Simulation summary

Compound; Symmetry; Method; Interband ε_2 at 3 eV; Interband ε_2 at 5 eV
ordered W₀.₂₅Mo₀.₇₅; No. 71; DFT-r2SCAN; 24; 27
Pd₅Ba₂Si₄; No. 64; DFT-r2SCAN; 8.3; 6.6